{"formula": "Sm2YMn4Sn4", "sg": "Immm, #71", "xc": "DFT-PBEsol", "cell volume (Z = 2) [Å³]": 476.8}
{"formula": "Sc4CNO2", "sg": "I4/mmm, #139", "xc": "MACE-MPA-0 (machine-learned potential)", "unit cell volume [Å³]": 185.4, "number of atoms in the cell": 16, "volume per atom [Å³]": 11.59}
{"formula": "Ru2CoNi2Al3", "sg": "R3m, #160", "xc": "DFT-r2SCAN", "cell volume (hexagonal axes) [Å³]": 297.5, "number of formula units Z": 3}
{"formula": "LaYSc2Sb2", "sg": "Imma, #74", "xc": "DFT-r2SCAN", "volume of the unit cell (24 atoms) [Å³]": 653.3}